Calculated properties

## P-4m2 HgCdTe2(100) [zincblende (110)] on I4/mmm Ba2HfS4(001)
r²SCAN+rVV10 with HSE06 band edges results
VBO (HgCdTe2 − Ba2HfS4): 1.05 eV
CBO (HgCdTe2 − Ba2HfS4): -0.144 eV

## RaCuOsO5 (C2/c), 189Os Mössbauer spectrum
r²SCAN results
Os isomer shift relative to a ¹⁸⁹Ir source: -1.14 mm/s

## Cd1 Mg3 Se4 (P-43m), gap: HSE06, wavelength: 589, thickness: 500
r²SCAN+rVV10 results
theoretical Kane parameter Ep for the transition across the lowest direct bandgap: 11.21 eV

## Ca1 Mn1 S4 Si1 (Ama2)
r²SCAN results
volume: 21.9 Å3/atom

## FrBiMgTe3 (P21/m)
r²SCAN+rVV10 results
Bi 6s electron count per atom (filled states): 2.0
occupied Bi 6s band center relative to the valence band maximum: -10.20 eV
Bi 6p electron count per atom (filled states): 2.5
Te 5s electron count per atom (filled states): 1.9
occupied Te 5s band center relative to the valence band maximum: -10.03 eV
Te 5p electron count per atom (filled states): 4.9

## Ag1 In4 Sb1 (C2/m)
HISS+SOC results
theoretical Eg: 0.00 eV

## Mo1 Na2 Np1 O6 (P2_1/c)
r²SCAN shifted to the HSE06 gap results
theoretical absorption onset energy minus bandgap: 0.03 eV
threshold energy for direct absorption of 10 per micrometer: 1.88 eV
α_dir(589 nm): 28 per μm
ideal solar cell efficiency for a 0.5 μm thick absorber with direct absorption only: 27.5 %

## zircon-type ScAsO4 (I41/amd), (100) surface
r²SCAN results
VBM depth below vacuum: 8.03 eV